Calculations on CaS2O7 (P21) with PBE yield a net magnetic moment of 0.00 μB/formula unit. Calculations on CdMoTeO6 (P-421m) with r2SCAN+rVV10 yield a magnetic moment of 0.00 μB per formula unit. With rev-vdW-DF2, we obtain for trigonal Pb2La4I3 (P-3m1) a total spin moment of 0.00 μB/formula unit. With LDA, we obtain for rhombohedral InFeB2O6 (R-3) (remark: not the ground state) a total magnetic moment per formula unit of 5.0 μB. Calculations on HfGeTe3 (Pnma) with r²SCAN yield a total magnetic moment per formula unit of 0.00 μB. With r2SCAN+U, we obtain for tetragonal Sr16Cr7RhSb8O48 (I4/m) a net moment per formula unit of 3.00 μB. With r2SCAN+rVV10, we obtain for trigonal EuPO3 (P312) a magnetic moment per formula unit of 7.0 μB. With AM05, we obtain for hexagonal Cr2SbTe (P-6m2) (remark: another spin order may be lower) a magnetic moment of 5.84 μB per formula unit. With HSE06, we obtain for TiOF (P41212) a total spin moment per formula unit of 1.00 μB. With PBE, we obtain for cubic FeRu (Pm-3m) (remark: other calculations of this phase find no net moment) a total spin moment of 2.86 μB/formula unit. With WC, we obtain for rhombohedral CrNbCSi (R3m) a net magnetic moment of 0.25 μB/formula unit. With rev-vdW-DF2, we obtain for monoclinic Tl2ZrS3 (P2_1/m) a magnetic moment per formula unit of 0.00 μB. Calculations on trigonal GdScWO6 (P-31c) with r2SCAN+U (remark: the magnetic order is undecided) yield a net magnetic moment of 7.00 μB/formula unit. Calculations on cubic CaHf8Zr12Nb6N27 (Fm-3m) with r²SCAN yield a magnetic moment of 0.00 μB per formula unit. Calculations on Zn24Cr7UN32 (Cm) with r²SCAN yield a magnetic moment of 0.00 μB/formula unit. With PBE, we obtain for tetragonal VMn2 (I4/mmm) a net magnetic moment of 0.00 μB/formula unit. Calculations on cubic K4MgNi3F12 (Im-3m) with r²SCAN (remark: another spin order may be lower) yield a net magnetic moment of 2.0 μB/formula unit. With r2SCANh, we obtain for cubic GeSi7 (P-43m) a total magnetic moment of 0.00 μB per formula unit. Calculations on orthorhombic ZnGaBS4 (P222) with r2SCANh yield a total magnetic moment of 0.00 μB per formula unit. Calculations on trigonal NiPt (P-3m1) with LDA (remark: other calculations of this phase find no net moment) yield a net magnetic moment of 0.96 μB/formula unit. Calculations on orthorhombic BaSrVO4 (Pna2_1) with PBE+U (remark: another spin order may be lower) yield a magnetic moment of 1.00 μB per formula unit. With PBEsol, we obtain for orthorhombic Mn2SnPb3 (Fmm2) (remark: another spin order may be lower) a total magnetic moment of 5.59 μB/formula unit. With PBEsol, we obtain for hexagonal LaB2 (P6/mmm) a net magnetic moment of 0.00 μB/formula unit. Calculations on Mn4Co3Fe (P4/mmm) with PBEsol (remark: another spin order may be lower) yield a net magnetic moment of 14.95 μB/formula unit. With r²SCAN, we obtain for orthorhombic ZrTi2N3 (Immm) a magnetic moment per formula unit of 0.00 μB. Calculations on tetragonal V2CoRh (P4/mmm) with r²SCAN yield a net moment per formula unit of 0.00 μB. With HSE06, we obtain for triclinic lithium magnesium borate (P-1) a total magnetic moment of 0.00 μB per formula unit. Calculations on trigonal Ca3Sc (P312) with r²SCAN yield a total magnetic moment per formula unit of 0.00 μB. Calculations on orthorhombic Mn15Co (Cmmm) with PBEsol (remark: doubtful) yield a net moment per formula unit of 0.16 μB. Calculations on cubic ScHfCoIr (F-43m) with r²SCAN yield a magnetic moment per formula unit of 1.0 μB. Calculations on orthorhombic CdVAlO4 (Imma) with HSE06 (remark: another spin order may be lower) yield a net moment of 2.00 μB/formula unit. Calculations on trigonal CsMnFeCl6 (P-31m) with WC (remark: another spin order may be lower) yield a magnetic moment of 9.09 μB/formula unit.